When Y12Co6Ga in Im-3 is calculated with r²SCAN, the unit cell volume is 907.8 Å³, the number of formula units Z is 2 and the volume per atom is 23.89 Å³.